First-principles data

InRh2La (space group P63/mmc, hexagonal) | r2SCAN meta-GGA | R(450 nm) 54 % | R(550 nm) 59 % | R(633 nm) 57 % | R(650 nm) 56 %
In3Sc4Si (space group Pmm2, orthorhombic) | r2SCAN meta-GGA | average Bader volume of Sc 13.3 Å³ | average Bader volume of In 32.6 Å³ | average Bader volume of Si 30.4 Å³
PbP2F12 (space group P-4m2, tetragonal) | r²SCAN+rVV10 | valence-band hole effective mass within the ab plane 1.6 m_0 | effective mass of holes in the c direction 39 m_0
In3WN5 (space group P21) | r2SCAN meta-GGA | crystal density 6.62 g/cc | energy relative to the most stable decomposition products 77 meV per atom | cohesive energy of the solid 4.49 eV per atom